{"formula": "YPd2Sn2", "sg": "P4/nmm", "xc": "DFT (r2SCAN)", "cell volume per atom [Å³ per atom]": 21.6}
{"formula": "Zr3InB", "sg": "Pm-3m", "xc": "hybrid DFT (HSE06)", "ν_VRH": 0.200, "aggregate compressional wave velocity V_P [km/s]": 6.105, "transverse sound velocity v_t of the polycrystalline aggregate [km/s]": 3.738, "elastic-constant Debye temperature T_D [K]": 452.3}